DFT results

According to r2SCAN+rVV10, orthorhombic Fr5HCl4 (Immm, #71) has a cell volume (Z = 2) of 844.6 Å³.

According to optB88-vdW, Ni has a cell volume (4 atoms) of 43.32 Å³ and a volume per atom of 10.83 Å³.